Task: estimate the r2SCAN result for a (110)-oriented surface of Ta3Al2C (No. 213) (terminated by 2 Ta, with 2 Al beneath).
Answer: displacement of surface tantalum atoms away from the middle of the slab -0.20 Å

Task: estimate the r2SCAN with HSE06 band edges result for Ge vacancy in CaMgGe2O6 (C2/c) (in the growth that favours it most).
Answer: formation energy in the +2 charge state with the Fermi level at the valence band maximum 2.56 eV, formation energy in the +1 charge state with the Fermi level at the valence band maximum 3.42 eV, formation energy in the 0 charge state with the Fermi level at the valence band maximum 4.74 eV, formation energy in the -1 charge state with the Fermi level at the valence band maximum 7.46 eV, formation energy in the -2 charge state with the Fermi level at the valence band maximum 10.77 eV and formation energy in the -3 charge state with the Fermi level at the valence band maximum 14.15 eV

Q: What does r2SCAN+U give for KCu7W8O32 (No. 5)?
A: The shear elastic modulus is 38 GPa and the E-modulus is 104 GPa.

Task: estimate the PET-OMat-S (machine-learned potential) result for a Sb substitutional on Sn in Mg3CdSn2O8 (No. 12) (1 in 4).
Answer: substitution energy E_sub 1.49 eV

Q: What does r2SCAN give for HfAuZn (No. 194)?
A: The calculated band gap in the presence of spin-orbit coupling is 0.00 eV.

Q: What does optB88-vdW give for WMo3Se4Te4 (No. 156) (+1.12% shear strain between [1-100] and [11-20])?
A: The strain energy per atom is 0.500 meV/atom and the stress in shear is 0.584 GPa.

Task: estimate the PET-OMat-S (machine-learned potential) result for Hg2Zn4S5Se (No. 160).
Answer: softest optical mode frequency at q = 0 (negative if unstable) 23.28 1/cm

Q: What does r2SCAN give for Na3BiV2O8 (No. 14)?
A: The magnitude of the V quadrupole coupling constant is 1.08 MHz and the highest-frequency V NQR line is 0.215 MHz.

Q: What does r2SCAN give for Ti5WZn2 (I4/mmm)?
A: The heat of formation is -0.11 eV/atom.

Task: estimate the LDA result for the (100) surface of Ta2Ge (Pnma) (13.6 Å film).
Answer: calculated band-gap energy 0.00 eV
In the lab, bulk Ta2Ge (phase not stated) shows a band gap of 0 eV (a metal, no gap).

Q: What does r2SCAN give for CaMg4Cu (No. 51)?
A: The ε2 at 0.5 eV excluding the intraband (Drude) term is 105, the ε2 at 0.75 eV excluding the intraband (Drude) term is 45, the ε2 at 1 eV excluding the intraband (Drude) term is 28, the ε2 at 1.25 eV excluding the intraband (Drude) term is 29, the ε2 at 1.5 eV excluding the intraband (Drude) term is 29 and the ε2 at 2 eV excluding the intraband (Drude) term is 14.

Q: What does r2SCAN give for NaBrF2 (No. 194)?
A: The electron band mass is 0.87 m_e.

Q: What does HSE06 give for electrons in DyPdSb (P63mc)?
A: The Seebeck coefficient (1e+18 cm⁻³ doping, 600 K) is -5 uV/K, the Seebeck coefficient (1e+19 cm⁻³ doping, 600 K) is -7 uV/K, the Seebeck coefficient (1e+20 cm⁻³ doping, 600 K) is -27 uV/K and the Seebeck coefficient (1e+21 cm⁻³ doping, 600 K) is -74 uV/K.

Q: What does band alignment in G0W0 (on r2SCAN's bands) give for a (011)-oriented surface of Ca2P2Se6 (No. 14) (remark: about 0.4 eV more on a face of like energy)?
A: The surface G₀W₀ ionization energy (IE) of the lowest-energy facet is 6.63 eV and the depth of the G0W0 quasiparticle conduction band edge below the vacuum level is 2.98 eV.

Task: estimate the r2SCAN result for SrCd2P2 (No. 164).
Answer: K0 59 GPa

Task: estimate the r2SCAN+rVV10 result for InGeTe3 (P-31m) (at 600 K).
Answer: median group speed of heat-carrying modes in the direction of best heat conduction 1.5 km s⁻¹ and median heat-carrier lifetime in the most thermally conductive direction 7.3 ps